Simulation summary

crystal; symmetry; case; method; remark; result
BiSn3Mg6; No. 36; -; r²SCAN; -; "Bi-site V_zz -33.9 ×10²¹ V/m²; asymmetry parameter η of the Bi EFG tensor 0.07; absolute value of the nuclear quadrupole coupling constant of bismuth 346 MHz; highest Bi NQR frequency 57.7 MHz"
Bi2Pt3Te2; No. 12; -; r²SCAN; -; average volume per atom 24 Å^3/atom
In6PtSi2O9; No. 225; electrons as charge carriers; HSE06 + spin-orbit coupling; -; "thermoelectric power at 600 K and a carrier density of 1e+18 cm⁻³ -559 uV/K; thermoelectric power at 600 K and a carrier density of 1e+19 cm⁻³ -362 uV/K; thermoelectric power at 600 K and a carrier density of 1e+20 cm⁻³ -177 uV/K; thermoelectric power at 600 K and a carrier density of 1e+21 cm⁻³ -53 uV/K"
Cu2BaSiTe4; No. 23; -; r²SCAN + spin-orbit coupling; The undoped crystal's own electrons and holes change the coefficient by 10 μV/K or more up to 10¹⁹ per cm³ at 300 K, up to 10¹⁹ at 600 K and up to 10²⁰ at 900 K, and the second set's often at heavier doping and lower temperature too. Those values, of which some even have their sign reversed, hang on the gap, and on giving electrons and holes the same relaxation time. r2SCAN usually makes a gap too narrow. HSE06 gives these bands a gap of 0.59 eV; "σ_c/τ (undoped, 300 K) 0.21 ×10¹⁸ per Ω m s; σ_c/τ (undoped, 600 K) 1.2 ×10¹⁸ per Ω m s; σ_c/τ (undoped, 900 K) 2.6 ×10¹⁸ per Ω m s"
TiTaCrRu; P4mm; -; r²SCAN + spin-orbit coupling; -; ruthenium orbital moment m_orb for S ∥ a 0.007 μB
AcCN2Br; No. 11; -; r²SCAN; -; ΔE(VB1–VB2) 0.00 eV
Mn2Fe3W(PO4)6; R3; -; r²SCAN+U; -; "electron occupation of the 3p subshell per phosphorus atom 1.0; P 3p-band center vs. VBM (occupied states) -6.15 eV; electron occupation of the 2p subshell per oxygen atom 5.1; O 2p-band center vs. VBM (occupied states) -3.99 eV"
Cs3RbMn2Cl9; P-3m1; -; r²SCAN+U+rVV10; -; "mean net atomic charge of Cs from Bader analysis 0.88 e; mean net atomic charge of Rb from Bader analysis 0.85 e; mean net atomic charge of Mn from Bader analysis 1.54 e; mean net atomic charge of Cl from Bader analysis -0.73 e"
H8N2ClF; No. 216; pressurized to 7.5 GPa; PET-MAD-S 1.6+D3(BJ) (machine-learned potential); -; average volume per atom 7 Å^3/atom
Cs2TlFeO4; I-4; -; r²SCAN+U; -; "antiferromagnetic-to-paramagnetic transition temperature 46 K; MFA critical temperature T_c 68 K; Θ_CW -124 K; magnon bandwidth 9.9 meV; maximum spin-wave velocity 6.2 km/s; minimum spin-wave velocity 3.0 km/s"
In6Pd; No. 123; -; r²SCAN; -; "400–700 nm absorption cross section per volume of a sphere in water in the small-particle limit 6.6 μm²/μm³; 700–1350 nm absorption cross section per volume of a sphere in water in the small-particle limit 1.3 μm²/μm³"
(110) AuCe2P2O surface; No. 12; 3.9 Å thick film; optPBE-vdW; doubtful: it includes the strain energy of another functional's geometry; E_surf 1.0 J m-2
ZrCo3B2; P6/mmm; -; r²SCAN; -; "pressure coefficient of the highest-frequency mode 4.7 cm-1/GPa; Grüneisen parameter of the highest-frequency mode 1.88; lowest mode Grüneisen parameter γ_i, excluding modes below 50 cm-1 1.1; modulus of volume elasticity 262 GPa"
Sr2Pd3CuGe4; P-4m2; -; r²SCAN; -; "rigidity modulus 35.6 GPa; Young modulus 93.5 GPa; Poisson ratio 0.31; mass density 7.20 g cm⁻³; hydrostatic bulk modulus 83.4 GPa; universal elastic anisotropy index 0.35"
IrU3Rb2O12; No. 166; -; r²SCAN; -; "mean net atomic charge of Rb from Bader analysis 0.93 e; mean net atomic charge of U from Bader analysis 3.01 e; mean net atomic charge of Ir from Bader analysis 2.00 e; mean net atomic charge of O from Bader analysis -1.07 e"
W(110) deposited on Ta-terminated Ta2AlC(0001) (211 MAX structure); -; -; r²SCAN+rVV10; -; "W_sep 6.06 J m-2; work of adhesion (capped at twice the metal surface energy) 6.06 J m-2; equilibrium contact angle 56.6 °; interface distance d_int 2.42 Å"